First-principles data

Task: estimate the r2SCAN result for Ge5O8 (space group P21/c).
Answer: fraction of the Wulff shape covered by the predominant {hkl} family 83 %, Wulff shape flatness 7.77 and elongation of the Wulff shape 1.31